First-principles data

Calculations on ordered Sn0.5Si0.5O2 (F-43m, No. 216) with GGA-PBE yield a unit-cell volume of 548.9 Å³ and a number of atoms in the cell of 24. Calculations on ordered In0.25Ga0.25Al0.5Sb (P-42m, No. 111) with GGA-PBEsol yield a volume of the unit cell of 241.8 Å³ and a number of atoms in the cell of 8.